First-principles data

* zeta′-Au5Sn: PBE net spin moment 0.00 μB/atom
* TaWTi2 (space group #225): PBE (remark: doubtful: it includes the strain energy of another functional's geometry) heat of formation 0.13 eV/atom
* Pd2HfIn (space group Fm-3m): r2SCAN crystallographic density Dx 11.99 g/cc, E_hull (compound itself excluded from the hull) -26 meV per atom, atomization energy per atom 4.97 eV/atom, density of states at the Fermi level 0.55 per eV per atom
* CoC4N3 (space group #12): r2SCAN+rVV10 max. atomic moment 1.66 Bohr magnetons, μ_0M_s 0.00 T, FM stabilisation energy against the most favourable competing order -81 meV per magnetic atom
* Cs3Bi (cesium bismuthide) (space group #225): r2SCAN+rVV10 computed E_gap 0.92 eV [measured: band gap = 0.55 eV (β)]
* Ti5Hg3Ga (space group #193): PBE heat of formation -0.09 eV/atom
* marcasite-type ruthenium diarsenide: PBEsol longest As–neighbour distance in the first coordination sphere 2.498 angstrom
* NbMoSe4 (space group P-3m1), neutral H interstitial, 36-atom cell, from the pure elements: PET-OMat-S (machine-learned potential) (remark: doubtful: it includes the strain energy of another functional's geometry) formation enthalpy 0.59 eV
* Ru2RhPt (space group I4/mmm): PBEsol density of states N(E) averaged over approximately EF ± 0.2 eV 1.201 states/eV per atom, mean carrier speed at the Fermi energy 4.952 10⁵ m/s, shear modulus (VRH average) 193.2 GPa, Hill Young's modulus EH 482.7 GPa, c11 523.7 GPa, c12 218.6 GPa
* Na8(O2)(PO4)2 (space group #2): PBEsol crystallographic density Dx 2.50 g/cc
* YAu2 (space group #139): r2SCAN cell volume per atom 20.9 Å3/atom
* SrMnO3 (strontium manganite) (space group #166): r2SCAN+U (remark: the magnetic order is undecided) net spin moment 0.00 μB/atom
* RbKFe2O4 (space group C2221): r2SCAN max. atomic moment 3.49 Bohr magnetons, μ_0M_s 0.00 T, FM stabilisation energy against the most favourable competing order -471 meV per magnetic atom
* ThNF (thorium nitride fluoride) (space group #62): r2SCAN bulk modulus B0 115 GPa
* Mn2CoP2 (space group #115): r2SCAN crystallographic density Dx 5.70 g/cc, E_hull (compound itself excluded from the hull) 52 meV per atom, atomization energy per atom 4.15 eV/atom, density of states at the Fermi level 0.33 per eV per atom
* In5GaTe2Se4 (space group P3m1), +1.5% uniaxial strain along [11-20]: PET-OMat-S+D3(BJ) (machine-learned potential) cell volume per atom 30.5 Å3/atom
* Mo2O6·H2O (space group #4): r2SCAN, of the electrons alone, at long wavelengths refractive index anisotropy (Δn) 0.262, index of refraction (n) 2.018
* CsNbWO6 (space group #9): r2SCAN static k value 56.8
* PdNiGeSi (space group #6): PBE (remark: doubtful: it includes the strain energy of another functional's geometry) heat of formation -0.40 eV/atom
* Ba2CaMoO6 (space group #87), La on the Ba site, site fraction 1/6: r2SCAN (remark: doubtful) max. atomic spin moment ms 0.370 Bohr magnetons
* NaCrSe2 (space group #166): PBE crystallographic density Dx 4.58 g/cc, E_hull (compound itself excluded from the hull) -50 meV per atom, atomization energy per atom 3.42 eV/atom
* Sr2N (strontium subnitride) (space group #164): phonons alone in PBEsol, at 300 K electron λ_mfp(300 K) 42.8 nm
* TlBa2BiS4 (space group #65): r2SCAN+rVV10 heat of formation -1.47 eV/atom
* Be4P2Se (space group I-4m2): r2SCANh computed minimum vertical gap between the valence and conduction bands 2.31 eV, crystallographic density Dx 2.95 g/cc